Simulation summary

YRhPO (P4/nmm) | DFT (r2SCAN) | cell volume V (Z = 2): 124.4 Å³
InTl4AlSb6 (Cm) | DFT-PBE | unit-cell volume: 887.7 Å³ | number of formula units Z: 2
tetragonal TaRu | DFT (LDA) | volume of the conventional unit cell: 30.27 Å³ | number of formula units Z: 1
Ga7NP6 (I-4m2) | DFT-PBEsol | unit-cell volume (28 atoms): 522.1 Å³ | volume per atom: 18.64 Å³
carborundum (SiC) (P$\bar{6}$m2) | WC | cell volume: 18.29 Å³ | number of formula units Z: 1 | volume per atom: 9.147 Å³
Ag$_2$BiTe$_3$ (Cmcm) | r²SCAN+rVV10 | unit cell volume (24 atoms): 661.2 Å³
Ir$_2$SiGe$_3$ (Pm) | PET-OMat-S (machine-learned potential) | unit cell volume: 102.6 Å³ | number of formula units Z: 1
CoHfGeTe$_2$ (P4/nmm) | DFT (r2SCAN) | volume of the unit cell (10 atoms): 240.0 Å³ | volume per atom: 24.00 Å³
La2Pd3Ga2 (Cmcm) | DFT (r2SCAN) | unit cell volume: 593.3 Å³ | number of formula units Z: 4
ZrPdAg (P4/nmm) | DFT-PBEsol | cell volume V (6 atoms): 105.9 Å³
Ti$_2$AgCu (P4mm) | EAM (force field) (remark: doubtful: it relaxed to a cell whose proportions differ from the given one's by over 8%) | unit cell volume (Z = 1): 65.72 Å³
Rb$_2$AgYF$_6$ (Fm$\bar{3}$m) | DFT-PBEsol | unit cell volume: 745.0 Å³ | number of formula units Z: 4
RuCo2CuAl4 (I4/mmm) | r²SCAN+rVV10 | cell volume V (16 atoms): 193.7 Å³
BaMnOsO$_6$ (P312) | DFT (r2SCAN) | volume of the conventional unit cell: 129.9 Å³ | number of formula units Z: 1 | volume per atom: 14.43 Å³
Y$_2$Cu$_3$Si (R$\bar{3}$m) | DFT-PBEsol | cell volume (hexagonal axes, Z = 3): 293.2 Å³ | volume per atom: 16.29 Å³
Ba2Bi (I4/mmm) | DFT-PBEsol | unit cell volume (12 atoms): 514.3 Å³
In$_2$GeSiO$_7$ (Cm) | DFT-PBEsol | unit cell volume: 274.5 Å³ | number of formula units Z: 2 | volume per atom: 12.48 Å³
VNiPd (Pmmn) | DFT-PBEsol | conventional cell volume: 149.9 Å³ | number of atoms in the cell: 12
TaMo3 (Immm) | hybrid DFT (HSE06) | cell volume (Z = 2): 127.7 Å³
MnScInTe$_3$ (P2$_1$/m) | r²SCAN+rVV10 | cell volume V: 367.8 Å³ | number of atoms in the cell: 12 | volume per atom: 30.65 Å³
Nb$_4$CN$_2$ (I$\bar{4}$m2) | DFT-PBEsol | cell volume V: 166.7 Å³ | number of formula units Z: 2
ordered Si$_{0.5}$Ge$_{0.25}$Sn$_{0.25}$ (P$\bar{4}$m2) | DFT (r2SCAN) | cell volume V (4 atoms): 96.62 Å³
Mg9ZnCd2O12 (C2/m) | MACE-MPA-0 (machine-learned potential) | unit-cell volume (Z = 2): 496.9 Å³
cupric telluride (CuTe) (Fm$\bar{3}$m) | DFT (LDA) | conventional cell volume: 156.4 Å³ | number of atoms in the cell: 8 | volume per atom: 19.55 Å³